First-principles data

Task: estimate the r2SCAN result for SrPd2As2 (I4/mmm).
Answer: cell volume 199.4 Å³ and number of atoms in the cell 10

Q: What does PBEsol give for InGa5Al2O12 (P1)?
A: The cell volume is 201.3 Å³ and the number of formula units Z is 1.

Task: estimate the PBEsol result for LiRhPtBi (F-43m).
Answer: cell volume 261.0 Å³ and number of atoms in the cell 16

Q: What does PBEsol give for Sn (Pm-3m)?
A: The cell volume is 27.87 Å³ and the number of atoms in the cell is 1.

Task: estimate the LDA result for In3NPAs (P3m1).
Answer: cell volume (6 atoms) 134.9 Å³ and volume per atom 22.49 Å³

Q: What does mBEEF give for La2Rh4GaAl3 (P-4m2)?
A: The cell volume is 185.4 Å³ and the number of formula units Z is 1.

Q: What does r2SCAN give for Gd6AcSc7O14 (R-3)?
A: The cell volume (hexagonal axes) is 1503 Å³ and the number of atoms in the cell is 84.

Q: What does PET-OMat-S (machine-learned potential) give for Pt2CuGa (P4/mmm)?
A: The cell volume is 57.46 Å³ and the number of atoms in the cell is 4.

Task: estimate the r2SCAN result for Ta5WCrC5 (Cm).
Answer: cell volume (24 atoms) 292.3 Å³

Q: What does r2SCAN give for Cu2HgSiTe4 (C2)?
A: The cell volume (Z = 2) is 449.9 Å³.

Task: estimate the PBE0 result for vacancy-ordered double perovskite Rb2TeBr6 (Fm-3m).
Answer: cell volume (36 atoms) 1328 Å³

Task: estimate the LDA result for YAl3N4 (Pm-3m).
Answer: cell volume 80.63 Å³, number of atoms in the cell 8 and volume per atom 10.08 Å³